formula; symmetry; system; method; remark; result
calcium pyroselenite (CaSe2O5); Pbca; self-trapped electron polaron; r²SCAN; -; "trapping energy 1.71 eV; Ec − Et 3.54 eV; energy cost of the lattice distortion 1.83 eV; hopping barrier 0.89 eV"
cubic spinel zinc aluminum sulfide; -; hole self-trapping; r²SCAN; no self-trapped carrier was found; trapping energy 0.00 eV
ordered CdTe0.25Se0.5S0.25; I-42m; hole self-trapping; r2SCAN+rVV10; no self-trapped carrier was found; trapping energy 0.00 eV
NaBaP3O9; P212121; hole self-trapping; r²SCAN; -; "trapping energy 1.28 eV; level position above the VBM 2.80 eV; energy cost of the lattice distortion 1.52 eV"
MoFe2P12; Pbcn; self-trapped electron; r²SCAN; no self-trapped carrier was found; trapping energy 0.00 eV
ordered Ga0.5Al1.5O3; R-3; self-trapped electron polaron; r²SCAN; -; "trapping energy 0.16 eV; Ec − Et 2.08 eV; energy cost of the lattice distortion 1.92 eV; hopping barrier 0.16 eV"
silicon(IV) selenide (SiSe2); P21/c; self-trapped electron polaron; r2SCAN+rVV10; -; "trapping energy 0.03 eV; Ec − Et 0.84 eV; energy cost of the lattice distortion 0.81 eV; hopping barrier 0.03 eV"
tetragonal perovskite strontium tin oxide; -; hole self-trapping; r²SCAN; -; "trapping energy 0.48 eV; level position above the VBM 1.52 eV; energy cost of the lattice distortion 1.04 eV"
K2NiF4-type distrontium titanate; -; hole self-trapping; r²SCAN; -; "trapping energy 0.52 eV; level position above the VBM 1.59 eV; energy cost of the lattice distortion 1.07 eV; hopping barrier 0.09 eV"
ordered Mg0.75Zn0.25Te; P-43m; self-trapped electron polaron; r2SCAN+rVV10; no self-trapped carrier was found; trapping energy 0.00 eV
Lu2Ti4O11; C2/c; self-trapped electron polaron; r²SCAN; -; "trapping energy 0.57 eV; Ec − Et 1.44 eV; energy cost of the lattice distortion 0.87 eV"
BaGe4O9; P321; self-trapped electron; r²SCAN; The perfect crystal gains by a distortion that a defect or a carrier set off in another calculation, so it is probably unstable at 0 K, and these numbers are for the undistorted form; "trapping energy 0.09 eV; Ec − Et 2.36 eV; energy cost of the lattice distortion 2.27 eV"